Task: estimate the AM05 result for CuNa2LiTe2 in P-6m2.
Answer: cell volume V (Z = 1) 145.6 Å³

Q: What does r2SCAN meta-GGA give for GaKSe2 in I-42d?
A: The unit-cell volume (Z = 4) is 461.6 Å³.

Task: estimate the vdW-DF-C09 result for ScTi2LaO6 in Cm.
Answer: unit cell volume 238.3 Å³ and number of atoms in the cell 20

Q: What does HSE06 hybrid DFT give for Pd6AgAl2 in Fmmm?
A: The cell volume V (36 atoms) is 535.2 Å³ and the volume per atom is 14.87 Å³.

Q: What does PET-OMat-S (machine-learned potential) give for Gd2Sn2O7 in Fd-3m?
A: The unit-cell volume is 1185 Å³ and the number of formula units Z is 8.

Q: What does r2SCAN+rVV10 give for Au3V2P3 in C2/m?
A: The unit cell volume (160 atoms) is 2410 Å³ and the volume per atom is 15.06 Å³.

Task: estimate the r2SCAN meta-GGA result for Ta2KO5 in I4_1/amd.
Answer: volume of the conventional unit cell 396.2 Å³, number of atoms in the cell 32 and volume per atom 12.38 Å³

Q: What does HSE06 hybrid DFT give for SnCu4 in I4/m?
A: The unit-cell volume (10 atoms) is 139.1 Å³ and the volume per atom is 13.91 Å³.

Q: What does HSE06 hybrid DFT give for AlIn3La12 in P4/mmm?
A: The unit cell volume is 523.8 Å³ and the number of formula units Z is 1.

Q: What does OFR2 give for Sn2AuNi in P-3m1?
A: The cell volume is 76.91 Å³ and the number of formula units Z is 1.

Q: What does r2SCAN meta-GGA give for TaAs2 in P21/c?
A: The unit cell volume (Z = 4) is 241.8 Å³.

Task: estimate the DFT (PBEsol) result for CdZnTe2 in P-4m2.
Answer: volume of the unit cell (8 atoms) 247.8 Å³

Task: estimate the r2SCAN meta-GGA result for HfNb2AlC2 in P63/mmc.
Answer: cell volume V 166.7 Å³ and number of formula units Z 2

Task: estimate the r2SCAN meta-GGA result for BiSn2Ga2 in I4/mmm.
Answer: unit cell volume (Z = 2) 251.1 Å³

Task: estimate the MACE-MPA-0+D3(BJ) (machine-learned potential) result for Zr3GeO8 in I-42m.
Answer: unit cell volume (Z = 2) 269.4 Å³

Q: What does DFT (PBEsol) give for Al5GaP6 in P31m?
A: The conventional cell volume is 245.0 Å³ and the number of formula units Z is 1.